When orthorhombic CsMg2Pb2As3 (space group Pmmm) is calculated with DFT (r2SCAN), the volume is 31.6 A^3/atom.
We ran HSE06 with spin–orbit coupling on electrons in stannite-type Cu2ZnGeSe4 and found that its peak thermoelectric power factor per relaxation time at 300 K is 3.8 ×10¹⁰ W/(m K² s), its peak thermoelectric power factor per relaxation time at 600 K is 12 ×10¹⁰ W/(m K² s) and its peak thermoelectric power factor per relaxation time at 900 K is 23 ×10¹⁰ W/(m K² s).
When RbYF4 (space group Cmcm) is calculated with DFT (r2SCAN), the DOS effective mass md* of the conduction band is 0.59 m0, the conduction band effective density of states Nc at 300 K is 1.2e+19 cm⁻³, the energy separation to the next conduction band is 1.03 eV, the hole eff. mass is 18 m0, the effective hole mass for density of states calculations is 13 m0 and the valence band effective density of states Nv at 300 K is 1.2e+21 cm⁻³.
We ran r2SCAN with spin–orbit coupling on rhombohedral Ag3AsO4 (space group R3c) (remark: The undoped crystal's own electrons and holes change the coefficient by 10 μV/K or more up to 10¹⁸ per cm³ at 300 K, up to 10²⁰ at 600 K and up to 10²⁰ at 900 K, and the second set's often at heavier doping and lower temperature too. Those values, of which some even have their sign reversed, hang on the gap, and on giving electrons and holes the same relaxation time. r2SCAN usually makes a gap too narrow. HSE06 gives these bands a gap of 1.40 eV) and found that its intrinsic electrical conductivity divided by the relaxation time at 300 K is 0.0029 ×10¹⁸ per Ω m s, its intrinsic electrical conductivity divided by the relaxation time at 600 K is 0.30 ×10¹⁸ per Ω m s and its intrinsic electrical conductivity divided by the relaxation time at 900 K is 1.7 ×10¹⁸ per Ω m s.
When tetragonal Mn3SiC (space group I4/mcm) is calculated with DFT-PBEsol (remark: doubtful), the magnetization M is 0.17 μB per atom.
When RhPd2Pt (space group P4/mmm) is calculated with DFT (r2SCAN), the reflectivity (450 nm) is 69 %, the reflectivity (550 nm) is 74 %, the reflectivity (633 nm) is 75 % and the reflectivity (650 nm) is 75 %.
We ran DFT (r2SCAN) on the (100) face of tetragonal ZrO2 (terminated by half a plane of ZrO2 over ZrO2, from the bulk band edges) and found that its E_vac − E_VBM is 6.59 eV.
We ran DFT (r2SCAN) on tetragonal FeRh5Zn4 (space group P4/mmm) and found that its site-resolved magnetic moment (Fe) is 3.45 μ_B.